Calculated properties

Mg2HfVO6 (space group P1) | DFT-HSE06 | calculated direct gap Eg^dir 2.95 eV | calculated Eg (with SOC) 2.91 eV